Calculated properties

Task: estimate the r2SCAN meta-GGA result for triclinic CsH3P2O6 in P-1, no. 2.
Answer: electron mass 15° off the [1−11] direction 1.1 m₀, electron mass 11° off the [110] direction 1.8 m₀ and electron mass 5° off the [1−1−1] direction 2.4 m₀

Q: What does r2SCAN meta-GGA give for the (310) surface plane of tetragonal Hf2Ni in I4/mcm, no. 140 (spin-unpolarized)?
A: The surface energy is 2.1 J/m².

Q: What does r²SCAN + SOC give for mobile electrons in hexagonal SrCuBi in P63/mmc, no. 194 (remark: The undoped crystal's own electrons and holes change the coefficient by 10 μV/K or more up to 10²⁰ per cm³ at 300 K, up to 10²¹ at 600 K and up to 10²¹ at 900 K, and the second set's often at heavier doping and lower temperature too. Those values hang on the overlap, and on giving electrons and holes the same relaxation time. r2SCAN can close a real gap)?
A: The thermoelectric power at 900 K and a carrier density of 1e+18 cm⁻³ is -21 μV K⁻¹, the thermoelectric power at 900 K and a carrier density of 1e+19 cm⁻³ is -26 μV K⁻¹, the thermoelectric power at 900 K and a carrier density of 1e+20 cm⁻³ is -75 μV K⁻¹ and the thermoelectric power at 900 K and a carrier density of 1e+21 cm⁻³ is -161 μV K⁻¹.

Task: estimate the r²SCAN+rVV10 shifted to the HSE06 gap result for RbKFe2Se4 in C2.
Answer: index of refraction for b-polarized light (589 nm) 2.63, real part of the refractive index at 589 nm with the electric field 41° off the a axis 2.75 and refractive index at 589 nm at 17° to the c axis 3.06

Task: estimate the DFT (PBEsol) result for cubic Ba2AlTaO6 in Fm-3m, no. 225 (remark: doubtful).
Answer: directional harmonic mean hole mass ⟨1/m_h*⟩⁻¹ 1.190 m₀

Task: estimate the r2SCAN meta-GGA result for cubic CoIr7 in Fm-3m, no. 225.
Answer: size of the spin moment per cobalt atom with spin-orbit interaction included 2.20 μ_B and total spin moment (SOC included) 3.07 μB per formula unit

Task: estimate the r²SCAN+rVV10 result for hexagonal Co3Ni in P63/mmc, no. 194.
Answer: W_ad on Al(001) (r²SCAN+rVV10) 3.59 J/m², interfacial energy γ with the aluminum (001) surface calculated using r2SCAN+rVV10 0.44 J/m² and W_ad/W_coh with Al(001) (r²SCAN+rVV10) 1.464

Task: estimate the r²SCAN+rVV10 result for rhombohedral PbBi6PtI12 in R-3, no. 148.
Answer: d_NN(Bi–Pt) 2.73 Å, d_NN(Bi–I) 3.10 Å and d_NN(Pb–I) 3.23 Å